{"compound": "AsCdPSi", "space_group": "Cc, monoclinic", "system": "at 300 K", "method": "DFT (r2SCAN)", "frequency below which heat is carried in 100 nm grains (50%) [cm-1]": 51, "frequency below which heat is carried in 100 nm grains (90%) [cm-1]": 168}